Q: What does PET-OMat-S (machine-learned potential) give for HgI4Na2 (I-4, #82)?
A: The unit-cell volume (14 atoms) is 653.5 Å³.

Q: What does r²SCAN give for Li3SbTe4 (I-42m, #121)?
A: The volume of the conventional unit cell is 518.9 Å³, the number of atoms in the cell is 16 and the volume per atom is 32.43 Å³.

Q: What does HSE06+D3 give for Al4Bi2InSb3 (R3m, #160)?
A: The volume of the conventional unit cell (hexagonal axes) is 903.3 Å³ and the number of atoms in the cell is 30.

Q: What does SevenNet-l3i5 (machine-learned potential) give for AlFe5Ti4 (P4/mmm, #123)?
A: The unit cell volume is 126.5 Å³ and the number of atoms in the cell is 10.

Task: estimate the MACE-MPA-0 (machine-learned potential) result for Cs2IrLiO6 (Fm-3m, #225).
Answer: cell volume 660.4 Å³ and number of atoms in the cell 40

Q: What does DFT-LDA give for AgAuHfLi2S4 (I222, #23)?
A: The volume of the conventional unit cell is 366.3 Å³ and the number of atoms in the cell is 18.

Q: What does OFR2 give for Y2InGa2As5 (I4mm)?
A: The unit cell volume (20 atoms) is 437.7 Å³.

Task: estimate the PET-OMat-S+D3(BJ) (machine-learned potential) result for Ag2HfSO6 (Fm-3m).
Answer: conventional cell volume (40 atoms) 423.3 Å³ and volume per atom 10.58 Å³

Task: estimate the r2SCAN+rVV10 result for K2SrTe (I4/mmm, #139).
Answer: unit cell volume 1352 Å³ and number of formula units Z 6

Q: What does r2SCAN+rVV10 give for Li2MgBr4 (Cmmm)?
A: The unit-cell volume is 322.3 Å³ and the number of formula units Z is 2.

Q: What does r2SCAN+rVV10 give for BrSSb (P3m1, #156)?
A: The unit cell volume is 84.36 Å³, the number of formula units Z is 1 and the volume per atom is 28.12 Å³.

Task: estimate the DFT-LDA result for zincblende AsGa (F-43m, #216).
Answer: unit cell volume (Z = 4) 177.7 Å³

Q: What does GGA-PBEsol give for B2GaN3 (Imm2, #44)?
A: The volume of the unit cell is 88.86 Å³ and the number of atoms in the cell is 12.

Q: What does MACE-MPA-0 (machine-learned potential) give for Ge2O8SnZr (P-42m, #111)?
A: The cell volume V (Z = 1) is 132.1 Å³.

Q: What does r2SCANh give for PrCuO2 (R-3m)?
A: The unit cell volume (hexagonal axes) is 211.6 Å³ and the number of atoms in the cell is 12.

Task: estimate the r²SCAN result for LiSbSe2 (P-3m1, #164).
Answer: conventional cell volume 93.76 Å³, number of atoms in the cell 4 and volume per atom 23.44 Å³